DFT results

| Crystal | Symmetry | Functional | Binding energy of the lowest singlet exciton by the Bethe-Salpeter equation [eV] | Height of the first bright exciton above the lowest singlet [meV] | Total oscillator strength of the first bright exciton [per nm³] | Height of the lowest singlet exciton above the lowest triplet [meV] |
|---|---|---|---|---|---|---|
| InTaF6 | R-3 | the Bethe-Salpeter equation (on r²SCAN's bands) | 1.120 | 0.000 | 0.25 | 971.6 |